{"formula": "orthorhombic Mn2ZnAu3", "sg": "Cmmm", "xc": "MGGAC", "electronic density of states near the Fermi level (within about 0.4 eV) [states/eV per atom]": 0.383, "maximum local spin moment [μ_B]": 4.175}
{"formula": "hexagonal UPtAl", "sg": "P-62m", "case": "Sn_{Al} center, 1 out of 9", "xc": "DFT (r2SCAN)", "electronic density of states near the Fermi level (within about 0.4 eV) [states/eV per atom]": 0.962, "spin polarization near EF [%]": 52.68, "net spin magnetization integrated over the cell [μ_B]": 21.56, "maximum local spin moment [μ_B]": 2.304}
{"formula": "triclinic ZrWTa2C4", "sg": "P-1", "xc": "hybrid DFT (HSE06)", "electronic density of states near the Fermi level (within about 0.4 eV) [states/eV per atom]": 0.293}
{"formula": "monoclinic Ti5AlSb2", "sg": "C2/c", "xc": "vdW-DF-cx", "electronic density of states near the Fermi level (within about 0.4 eV) [states/eV per atom]": 0.950}
{"formula": "trigonal HfNiCuAl", "sg": "P-3m1", "xc": "hybrid DFT (HSE06)", "electronic density of states near the Fermi level (within about 0.4 eV) [states/eV per atom]": 0.343}
{"formula": "tetragonal CaCu2Al2", "sg": "I4/mmm", "xc": "DFT-PBEsol", "electronic density of states near the Fermi level (within about 0.4 eV) [states/eV per atom]": 0.493}
{"formula": "TaPt14Cu", "sg": "P4/mmm", "case": "Al substituting for Pt (site 5 of 5), 7.14% Al", "xc": "r²SCAN+SOC", "electronic density of states near the Fermi level (within about 0.4 eV) [states/eV per atom]": 0.763}
{"formula": "IrAl3", "sg": "P63/mmc", "xc": "MN15-L", "electronic density of states near the Fermi level (within about 0.4 eV) [states/eV per atom]": 0.209}